DFT results

crystal & symmetry & system & functional & remark & result & observed \\
\hline
C4H8BNaO4 & C2/c & p-type transport & HSE06 + SOC & - & Seebeck coefficient at 900 K and a carrier concentration of 1e+18 cm⁻³ 756 uV/K; Seebeck coefficient at 900 K and a carrier concentration of 1e+19 cm⁻³ 557 uV/K; Seebeck coefficient at 900 K and a carrier concentration of 1e+20 cm⁻³ 358 uV/K; Seebeck coefficient at 900 K and a carrier concentration of 1e+21 cm⁻³ 156 uV/K & - \\
BaDy2S4 & Pnma & (100) surface, ending in Ba over S, from the bulk band edges & r2SCAN+rVV10 & 4f levels left out & surface electron affinity χ 2.50 eV & - \\
NbV3Mo & C2/m & - & r2SCAN & - & bulk elastic modulus 167 GPa & - \\
Rb2BeO2 & Ibam & - & SevenNet-0 (machine-learned potential) & - & lowest zone-center optical phonon frequency (negative if imaginary) 60.31 cm⁻¹ & - \\
CsLiZrF6 & P312 & - & SevenNet-0 (machine-learned potential) & - & G_VRH 9.51 GPa; Hill Young's modulus E_H 24.88 GPa; C11 40.26 GPa; C12 18.41 GPa; C13 13.22 GPa; C33 28.29 GPa & - \\
K2SrCeSe4 & P2/m & - & r2SCAN+rVV10 & - & Sr-site V_zz 2.73 ×10²¹ V/m²; asymmetry parameter of the electric field gradient at Sr 0.57; Sr quadrupolar coupling magnitude 20.1 MHz; Sr NQR frequency ν_NQR (highest line) 3.27 MHz; Ce-site V_zz 8.16 ×10²¹ V/m²; asymmetry parameter of the electric field gradient at Ce 0.91 & - \\
cesium pentafluorotellurate(IV) & Pnma & electron transport & HSE06 + SOC & - & Seebeck coefficient at room temperature and a carrier concentration of 1e+18 cm⁻³ -499 uV/K; Seebeck coefficient at room temperature and a carrier concentration of 1e+19 cm⁻³ -303 uV/K; Seebeck coefficient at room temperature and a carrier concentration of 1e+20 cm⁻³ -127 uV/K & - \\
AgBi4F13 & I-4 & bismuth self-interstitial (Bi_i) & HSE06 & further charges may be stable & (+3/+2) triple donor level above the valence band 3.10 eV; (+3/+2) triple donor level below the conduction band 2.57 eV; (+2/+1) double donor level above the valence band 3.15 eV; (+2/+1) double donor level below the conduction band 2.51 eV; (+1/-3) transition level above the valence band 3.84 eV; (+1/-3) transition level below the conduction band 1.83 eV & - \\
Mg2Cd2TeSe3 & C2 & - & r2SCAN+rVV10 & - & mean atomic volume 28.7 A^3/atom & - \\
BaPdBi2 & Cmcm & - & optPBE-vdW & - & N(E) within ~0.2 eV of E_F 0.408 states/eV per atom & - \\
WPdB & Cmcm & - & r2SCAN & - & DOS(E_F) 0.38 per eV per atom & - \\
Ta3Nb4 & I4/mmm & -1.6% biaxial strain in the (001) plane & r2SCAN & - & N(E) within ~0.2 eV of E_F 1.396 states/eV per atom; strain energy per atom 6.415 meV atom⁻¹; mean in-plane stress (negative in compression) -3.705 GPa & - \\
hcp tin & P63/mmc & - & AM05 & doubtful & mean magnitude of the group velocity on the Fermi surface 12.56 10⁵ m/s & - \\
elpasolite-type (NH4)2NaAlF6 & - & - & r2SCAN & - & d_NN(N–H) 1.02 angstrom; d_NN(Al–F) 1.81 angstrom; d_NN(Na–F) 2.37 angstrom & - \\
CrTaN2 & R-3m & - & r2SCAN & - & largest atomic magnetic moment 2.29 μB; magnetization 0.00 T; unsigned degree of spin polarisation at E_F 0.00 %; energy of the lowest non-ferromagnetic order relative to the ferromagnetic state -32 meV per magnetic atom & - \\
R-3m YOF(0001) on Im-3m Ta(100) & - & - & r2SCAN+rVV10 & this method missed its lab check & out-of-plane electronic dielectric constant of the film 3.11 & - \\
In2Al & I4/mcm & - & optB88-vdW & - & N(E) within ~0.2 eV of E_F 0.417 states/eV per atom & - \\
tantalum arsenide & I41md & - & r2SCAN+DMFT at 600 K with a fixed double counting, paramagnetic & - & energy gap from paramagnetic DMFT 0.0 eV; maximum root-mean-square z component of the instantaneous local moment in DMFT 1.65 μB; largest persistent on-site moment along one axis in the paramagnetic DMFT solution 0.05 μB & - \\
Cd4HgTe5 & R3m & [11-20], [0001] shear strain component = +1.5% & PET-MAD-S 1.6 (machine-learned potential) & - & lowest zone-center optical phonon frequency (negative if imaginary) 14.92 cm⁻¹ & - \\
bismuth telluride chloride & P63mc & - & r2SCAN + SOC & The undoped crystal's own electrons and holes change the coefficient by 10 μV/K or more up to 10¹⁸ per cm³ at 600 K and up to 10¹⁹ at 900 K, and the second set's often at heavier doping and lower temperature too. Those values, of which some even have their sign reversed, hang on the gap, and on giving electrons and holes the same relaxation time. r2SCAN usually makes a gap too narrow. HSE06 gives these bands a gap of 0.78 eV & undoped conductivity σ along lattice vector a divided by scattering time τ at room temperature 1.2e-05 ×10¹⁸ per Ω m s; undoped conductivity σ along lattice vector a divided by scattering time τ at 600 K 0.011 ×10¹⁸ per Ω m s; undoped conductivity σ along lattice vector a divided by scattering time τ at 900 K 0.14 ×10¹⁸ per Ω m s; relaxation-time-normalized electrical conductivity of the undoped crystal parallel to the c axis at room temperature 4.4e-06 ×10¹⁸ per Ω m s; relaxation-time-normalized electrical conductivity of the undoped crystal parallel to the c axis at 600 K 0.0034 ×10¹⁸ per Ω m s; relaxation-time-normalized electrical conductivity of the undoped crystal parallel to the c axis at 900 K 0.037 ×10¹⁸ per Ω m s & - \\
Li4SnIrO6 & C2 & - & r2SCAN & - & electron effective mass along the b axis 7.4 mₑ; a-axis electron effective mass 31 mₑ & - \\
La2Au4Al3Si & P-4m2 & - & r2SCAN & metallic, and in good metals electrons carry most of the heat & bulk modulus divided by modulus of rigidity 2.40; longitudinal wave speed c_L 4.13 km/s; S-wave velocity V_S 2.14 km/s; average elastic wave velocity v_m 2.39 km/s; θ_D 260 K; minimum lattice thermal conductivity κ_min 0.62 W/mK & - \\
K2B2Se7 & C2/c & at 300 K & r2SCAN+rVV10 & - & intragrain lattice thermal conductivity along a for a grain size of 100 nm 0.76 W/mK; intragrain lattice thermal conductivity along b for a grain size of 100 nm 0.46 W/mK; lattice thermal conductivity along the c axis within a single 100 nm grain 0.63 W/mK & - \\
KMgCo2Cl8 & P-1 & - & r2SCAN+U+rVV10 & - & K-site V_zz -0.42 ×10²¹ V/m²; asymmetry parameter of the electric field gradient at K 0.89; K quadrupolar coupling magnitude 0.616 MHz; K NQR frequency ν_NQR (highest line) 0.346 MHz; Mg-site V_zz 0.31 ×10²¹ V/m²; asymmetry parameter of the electric field gradient at Mg 0.68 & - \\
rock-salt BaTe & Fm-3m & on the r2SCAN+rVV10 structure & DD-r2SCANH with spin-orbit coupling & - & theoretical band gap 2.57 eV & - \\
Li2BeI4 & I-42m & - & r2SCAN+rVV10 & - & theoretical E_g^dir 4.74 eV; theoretical band gap with SOC 4.45 eV & - \\
Ca5Pd2Ge & I4/mcm & - & r2SCAN & - & net magnetization 0.07 μB/atom & - \\
hcp praseodymium & P63/mmc & - & r2SCAN & 4f levels left out & theoretical band gap 0.00 eV & Pr (phase not stated): band gap = 0 eV (metallic, no gap) \\
Na2LiAg3C6 & R32 & - & r2SCAN & doubtful: two programs disagree under PBEsol & threshold energy for strong absorption (10 per micrometer) 3.102 eV; reflectivity at 589 nm 13.21 %; index of refraction n for 589 nm light 2.142; k at 589 nm 0.000 & - \\
gold monoiodide & P42/ncm & (001) facet, I termination above 2 Au & r2SCAN+rVV10 & - & Δz of surface I (positive away from the slab center) 0.01 angstrom & - \\
BaCu4P10 & R3m & - & r2SCAN shifted to the HSE06 gap & - & theoretical offset of the absorption onset above the band gap 0.27 eV; direct optical absorption onset E_onset at 10 μm⁻¹ 2.43 eV; α_direct at λ = 589 nm 5.7 per μm; ideal solar cell efficiency η (thickness L = 0.5 μm, direct absorption) 18.3 % & - \\
TiMnGa & P63/mmc & - & r2SCAN + SOC & - & spin magnetization μ₀M 0.54 T & - \\